Calculated properties

[PET-OMAD-S (machine-learned potential)] Li₂MgSnSe₄ (I4̄): VRH shear modulus G = 12.13 GPa, Hill Young's modulus EH = 32.21 GPa, C11 = 40.28 GPa, C12 = 23.90 GPa, C13 = 27.68 GPa, C33 = 43.60 GPa
[PBEsol] Sc₅Ta₄S (I4/mmm): VRH shear modulus G = 48.20 GPa, Hill Young's modulus EH = 123.2 GPa, C11 = 158.0 GPa, C12 = 75.47 GPa, C13 = 65.33 GPa, C33 = 117.4 GPa
[PET-MAD-S 1.6 (machine-learned potential)] Rh₇Al₃ (C2/m): VRH shear modulus G = 80.07 GPa, Hill Young's modulus EH = 213.2 GPa, polycrystalline Poisson's ratio ν (Hill average) = 0.331, polycrystalline longitudinal sound velocity = 5.686 km/s, aggregate shear-wave velocity VS = 2.857 km/s, Debye characteristic temperature from elastic data = 400.0 K